Simulation summary

DFT-r2SCAN run on CrAu3 (Pmmn) finished: resistivity × MFP, worst axis = 26.1 ×10⁻¹⁶ Ω m²
DFT-r2SCAN run on Ba8PtAs2 (C2/m) finished: resistivity × MFP, worst axis = 99.4 ×10⁻¹⁶ Ω m², degree of transport spin polarisation = 28 %
DFT-r2SCAN run on Sc3PSe2 (Immm) finished: resistivity × MFP, worst axis = 30.3 ×10⁻¹⁶ Ω m²
r²SCAN+rVV10 run on PtPb3Bi (P42/mnm) finished: resistivity × MFP, worst axis = 28.6 ×10⁻¹⁶ Ω m²
DFT-r2SCAN run on Mg4Pt2GaSi (P-6m2) finished: resistivity × MFP, worst axis = 269 ×10⁻¹⁶ Ω m²
r²SCAN+rVV10 run on In3SnBi4 (C2/m) finished: resistivity × MFP, worst axis = 20.2 ×10⁻¹⁶ Ω m²
DFT-r2SCAN run on NiPd5As (P4/mmm) finished: resistivity × MFP, worst axis = 21.0 ×10⁻¹⁶ Ω m²
DFT-r2SCAN run on La3CuSn3 (C2/m) finished: resistivity × MFP, worst axis = 74.7 ×10⁻¹⁶ Ω m²
DFT-r2SCAN run on DyCr2Ge2 (I4/mmm) finished: resistivity × MFP, worst axis = 25.9 ×10⁻¹⁶ Ω m²
DFT-r2SCAN run on Rh4Sn5 (Fmmm) finished: resistivity × MFP, worst axis = 34.7 ×10⁻¹⁶ Ω m²
DFT-r2SCAN run on Ca2Zn4GaGe3 (P-4m2) finished: resistivity × MFP, worst axis = 124 ×10⁻¹⁶ Ω m²
DFT-r2SCAN run on Sc3Pd2Al9 (Immm) finished: resistivity × MFP, worst axis = 34.8 ×10⁻¹⁶ Ω m²